Within DFT-PBEsol, Ba2BeN2 (I4/mmm) is found to have a cell volume V of 197.9 Å³ and a number of formula units Z of 2. Sn4S2TeSe (Pm) was studied in PET-OMAD-S (machine-learned potential), where its cell volume V equals 209.8 Å³ and its number of formula units Z equals 1. LiF2 (P-1) was studied in DFT-PBEsol, where its cell volume V (Z = 2) equals 66.78 Å³. Within DFT-r2SCAN, NbSiAs (P4/nmm) is found to have a cell volume V of 97.20 Å³ and a number of formula units Z of 2. Within DFT-HSE06, MnSn2 (I4/mcm) is found to have a cell volume V of 272.2 Å³ and a number of atoms in the cell of 12. Within MACE-MPA-0 (machine-learned potential), Cs2KRhH6 (Fm-3m) is found to have a cell volume V of 688.3 Å³ and a number of formula units Z of 4. Within r²SCAN+rVV10, β-KBiSe2 is found to have a cell volume V (hexagonal axes) of 359.5 Å³ and a number of atoms in the cell of 12. Within DFT (LDA), ordered In0.5Al0.5N (R-3m) is found to have a cell volume V (hexagonal axes, 12 atoms) of 122.9 Å³. Na2SrSbH (P4/mmm) was studied in DFT (LDA), where its cell volume V (Z = 1) equals 112.1 Å³. Within PBE+U, Sr4Fe6TeO16 (Fmm2) is found to have a cell volume V of 2036 Å³ and a number of atoms in the cell of 108. Within DFT-r2SCAN, CaSiO3 perovskite (I4/mcm) is found to have a cell volume V of 182.2 Å³ and a number of formula units Z of 4. Within r²SCAN+rVV10, In2Al3Sb5 (C2) is found to have a cell volume V of 623.4 Å³ and a number of formula units Z of 2. Within DFT (LDA), hP12-WB2 (P63/mmc) is found to have a cell volume V of 106.9 Å³ and a number of atoms in the cell of 12. Within PET-MAD-S 1.6 (machine-learned potential), orthorhombic ZnSiN2 (Pna2_1) is found to have a cell volume V of 164.5 Å³ and a number of formula units Z of 4. Within DFT-PBEsol, Y4SbTe3 (Cmmm) is found to have a cell volume V of 452.7 Å³, a number of atoms in the cell of 16 and a volume per atom of 28.29 Å³. Within DFT-PBEsol, PbSn2Zn2Te5 (I4mm) is found to have a cell volume V (20 atoms) of 569.2 Å³.